Calculated properties

Ba2NbO4 (I4/mmm, tetragonal); r2SCAN; unit cell volume (14 atoms) 225.4 Å³